Calculated properties

crystal, symmetry, functional, density [g/cm³], energy above competing phases [meV/atom], cohesive energy [eV/atom], states at Fermi level [per eV per atom]
triclinic Au3FSe, P1, r2SCAN+rVV10, 12.02, 148, 3.34, 0.18
monoclinic O2Ti5, C2/c, r²SCAN, 4.98, 15, 5.87, 0.39